Task: estimate the PBEsol result for an iridium atom occupying a cobalt lattice site (IrCo) in CoPd5 (R32, rhombohedral) (1/4 substitution).
Answer: density of states within about 0.4 eV of the Fermi level 1.482 states/eV per atom, spin polarisation near the Fermi level -34.35 %, net spin moment of the cell 13.43 μB and largest spin moment on one atom 2.213 μB

Q: What does r2SCAN+rVV10 give for Cs6ICl5 (C2/m, monoclinic)?
A: The energy above hull is 51 meV/atom, the cohesive energy is 3.26 eV/atom, the density is 3.48 g/cm³ and the formation energy with spin-orbit coupling is -2.198 eV/atom.

Q: What does r2SCAN+rVV10 give for C9H4OF4 (P1, triclinic)?
A: The bulk over shear modulus is 2.33, the longitudinal sound speed is 3.56 km/s, the transverse sound speed is 1.86 km/s, the mean sound speed is 2.08 km/s, the Debye temperature is 285 K and the minimum lattice thermal conductivity is 0.86 W/(m K).

Task: estimate the r2SCAN result for the (010) surface plane of MnFe3Co2 (Cmmm, orthorhombic) (11.9 Å thin film).
Answer: density of states within about 0.2 eV of the Fermi level 0.661 states/eV per atom, spin polarisation near the Fermi level -48.94 % and largest spin moment on one atom 3.266 μB

Q: What does r2SCAN give for Mg6AgSn (P-6m2)?
A: The wavelength (dip in reflectance) is 700 nm and the reflectance (dip in reflectance) is 75 %.

Q: What does r2SCAN give for Ca8RhAg2 (C2/m, monoclinic)?
A: The nearest neighbours (Ca–Rh) is 2.95 Å and the nearest neighbours (Ca–Ag) is 3.05 Å.

Task: estimate the r2SCAN result for MgBe2S3 (Cc, monoclinic).
Answer: rms displacement along one axis at 0 K (Mg) 0.057 Å, rms displacement along one axis at 0 K (Be) 0.068 Å and rms displacement along one axis at 0 K (S) 0.049 Å

Q: What does r2SCAN+U give for thortveitite-type nickel pyroarsenate?
A: The elastic constant (C11) is 185 GPa, the elastic constant (C12) is 93.6 GPa, the elastic constant (C13) is 107 GPa, the elastic constant (C22) is 184 GPa, the elastic constant (C23) is 117 GPa and the elastic constant (C33) is 223 GPa.

Q: What does AM05 give for B19 TiAu martensite (under biaxial strain of +1% in the (001) plane)?
A: The net moment is 0.22 μB/atom.

Q: What does r2SCAN give for BaPt3In4 (R-3m, rhombohedral)?
A: The nearest neighbours (Pt–In) is 2.70 Å and the nearest neighbours (Ba–Pt) is 3.36 Å.

Task: estimate the r2SCAN result for Sc3GeTe2 (C2/c, monoclinic).
Answer: states at the Fermi level per eV per atom of its element (Sc 3d) 0.69, states at the Fermi level per eV per atom of its element (Ge 4s) 0.002, states at the Fermi level per eV per atom of its element (Ge 4p) 0.071, states at the Fermi level per eV per atom of its element (Te 5s) 0.003 and states at the Fermi level per eV per atom of its element (Te 5p) 0.050

Q: What does HSE06 give for AgBSe2 (P21)?
A: The calculated layer band gap is 2.19 eV.